We ran r2SCAN+rVV10 on Sb$_{16}$Se$_{3}$ [R$\bar{3}$m, #166] and found that its shear elastic modulus is 25.8 GPa, its E-modulus is 63.9 GPa, its Poisson ratio is 0.24, its volumetric mass density is 6.42 g cm⁻³, its K is 36.4 GPa and its universal anisotropy index (5G_V/G$_{R}$ + K$_{V}$/K$_{R}$ − 6) is 2.6. We ran r2SCAN on As$_\text{Ga}$-Ga$_\text{As}$ in ZB gallium(III) arsenide and found that its metastable (2-/-) CTL above the VBM is 0.72 eV. When the I 3d5/2 core level of KMoO$_{3}$(IO$_{3}$) [P2$_{1}$/c, #14] is calculated with HSE06, the BE relative to the VBM is 618.00 eV. When Zr$_{3}$O$_{3}$N$_{2}$ [Cmcm, #63] is calculated with r2SCAN, the electron polaron coupling constant α is 1.96, the e⁻ polaron binding energy is 172 meV, the polaron mass for electrons is 1.6 m₀ and the average longitudinal optical (LO) phonon energy is 86 meV. We ran r2SCAN on CaLaCu4 [Imm2] and found that its atomic volume is 19 Å^3/atom. When TaVMn$_{2}$Fe$_{2}$Ge$_{2}$ [P$\bar{4}$m2, #115] is calculated with r2SCAN, the magnetic moment per atom is 1.0 μB per atom. When intermetallic Ba$_{3}$Ag$_{4}$Ga$_{4}$ [Immm, #71] is calculated with r2SCAN, the resistivity–mean free path product along the worst axis is 33.9 ×10⁻¹⁶ Ω m². We ran r2SCAN+rVV10 and r2SCAN on the yttrium copper telluride YCuTe$_{2}$ [P3m1, #156] and found that its electron polaron coupling constant α is 0.617, its e⁻ polaron binding energy is 13 meV, its polaron mass for electrons is 0.57 m₀, its Fröhlich coupling constant α for holes is 0.535, its E$_{bind}$ of the hole polaron is 12 meV and its m$_{pol}$ (holes) is 0.45 m₀. When intermetallic Sc$_{2}$Pt$_{3}$Sn [P$\bar{3}$m1, #164] is calculated with r2SCAN, the imaginary part of the dielectric constant due to interband transitions at 0.5 eV is 106, the imaginary part of the dielectric constant due to interband transitions at 0.75 eV is 79, the imaginary part of the dielectric constant due to interband transitions at 1 eV is 50, the imaginary part of the dielectric constant due to interband transitions at 1.25 eV is 25, the imaginary part of the dielectric constant due to interband transitions at 1.5 eV is 12 and the imaginary part of the dielectric constant due to interband transitions at 2 eV is 10. When Ni2Fe3Sn(PO4)6 [R3] is calculated with HSE06, the computed VBM–CBM gap is 0.0 eV. We ran vdW-DF-C09 on intermetallic HfInSn [Cmcm, #63] and found that its density of states within about 0.2 eV of the Fermi energy is 0.487 states/eV per atom. We ran r2SCAN+U on GeV$_{2}$O$_{6}$ [P4$_{2}$/mnm, #136] and found that its computed smallest direct gap is 1.28 eV. When H$_\text{i}$ in CaTa$_{2}$O(P$_{4}$O$_{13}$)(P$_{2}$O$_{7}$) [C2/m, #12] (under the most favorable growth conditions for the defect) is calculated with r2SCAN with HSE06 band edges (remark: further charges may be stable), the E$_{form}$ at the VBM (q = +1) is -2.79 eV, the E$_{form}$ at the VBM (q = 0) is 1.02 eV and the E$_{form}$ at the VBM (q = -1) is 6.14 eV. When In$_{6}$SnO$_{7}$(OH)$_{7}$ [P1, #1] (wavelength: 633, thickness: 10) is calculated with r2SCAN, the smallest principal value of ħω_p is 2.22 eV, the principal plasma energy ratio ħω_p,mid/ħω_p,max is 0.91, the width of the transparency window above the lowest plasmon is 3.63 eV, the R(633 nm) is 2 %, the plasmonic quality factor −ε$_{1}$/ε$_{2}$ at 633 nm is 0.00 and the lightness index L* is 23. We ran r2SCAN on cubic iron diselenide (1 1 0) (outermost layer a half layer of Se, subsurface FeSe and Se, from the bulk band edges) and found that its conduction band minimum below the vacuum level is 4.9 eV. We ran r2SCAN on intermetallic Y$_{3}$Zn$_{2}$Al$_{7}$ [R$\bar{3}$m, #166] and found that its elastic stiffness constant C$_{11}$ is 170 GPa, its elastic stiffness constant C$_{12}$ is 38.8 GPa, its elastic stiffness constant C$_{13}$ is 47.3 GPa, its elastic stiffness constant C$_{33}$ is 175 GPa, its elastic stiffness constant C$_{44}$ is 63.7 GPa and its elastic stiffness constant C$_{14}$ is -4.6 GPa.